Computed values

According to r2SCAN meta-GGA, MnRh2S4 in Fd-3m, #227 has a conventional cell volume (Z = 8) of 1004 Å³.

According to DFT-LDA, Pd3Sn in R-3m, #166 has a unit cell volume (hexagonal axes) of 184.1 Å³ and a number of atoms in the cell of 12.

At the DFT (PBEsol) level, PdSe2 in Pa-3 shows a unit cell volume (Z = 4) of 233.6 Å³ and a volume per atom of 19.46 Å³.

According to r2SCAN meta-GGA, Rb2CrPu3O12 in C2/m, #12 has a unit cell volume of 602.3 Å³ and a number of atoms in the cell of 36.

According to SevenNet-l3i5 (machine-learned potential), TiWN2 in P3m1, #156 has a volume of the conventional unit cell (4 atoms) of 48.20 Å³.

According to SevenNet-l3i5 (machine-learned potential), BaRu2O6 in P-31m, #162 has a unit-cell volume of 137.0 Å³, a number of formula units Z of 1 and a volume per atom of 15.22 Å³.

According to HISS, Fe2Pd3Ni3 in Pmmm, #47 (remark: doubtful: it relaxed to a cell whose proportions differ from the given one's by over 8%) has a cell volume of 109.9 Å³ and a number of atoms in the cell of 8.

At the RPBE level, Cs3SF in Pm-3m shows a unit cell volume of 197.6 Å³, a number of formula units Z of 1 and a volume per atom of 39.53 Å³.

According to r2SCAN meta-GGA, SnC12Si in R3m, #160 has a unit cell volume (hexagonal axes) of 319.0 Å³ and a number of atoms in the cell of 42.

According to r2SCAN meta-GGA, LiNbTe2 in P63/mmc, #194 has a unit-cell volume of 183.6 Å³ and a number of formula units Z of 2.

At the r²SCAN+rVV10 level, AcAlF6 in R-3 shows a volume of the conventional unit cell (hexagonal axes, Z = 3) of 285.4 Å³.

At the r2SCAN meta-GGA level, La3Si2 in Immm shows a conventional cell volume of 280.2 Å³, a number of atoms in the cell of 10 and a volume per atom of 28.02 Å³.